Simulation summary

When GeNb₂O₈Zr (No. 121) is calculated with GGA-PBEsol, the volume of the unit cell is 250.6 Å³ and the number of formula units Z is 2.
We ran r²SCAN on Ca2AlCrO5 (Ima2) and found that its volume of the unit cell (36 atoms) is 422.6 Å³ and its volume per atom is 11.74 Å³.
We ran SevenNet-0 (machine-learned potential) on dinickel boride (Ni₂B) (No. 140) and found that its volume of the unit cell (Z = 4) is 105.4 Å³ and its volume per atom is 8.780 Å³.
When AlO₆Sc₃ (No. 146) is calculated with GGA-PBE, the volume of the unit cell (hexagonal axes, Z = 3) is 332.1 Å³.